crystal & space group & theory & incompressibility [GPa] \\
\hline
ordered ScTa0.5Nb0.5Ge & P-4m2 & r2SCAN & 124 \\
C7 Mo2 Si2 Ti3 & R3m & SevenNet-0 (machine-learned potential) & 189 \\
Co2 O3 & Pbcn & r2SCAN & 287 \\
C8H14CuN4O6 & P21 & r2SCAN+rVV10 & 22 \\
Ba1 Re6 Sb4 Ta16 & P4/mmm & r2SCAN+rVV10 & 145 \\
Ca2 Mg3 Sr1 & P4/mmm & r2SCAN & 24 \\
B4 Ir2 Ta1 & Immm & PBEsol & 338 \\
Mg1 Rh4 Si6 & I-42m & r2SCAN & 167 \\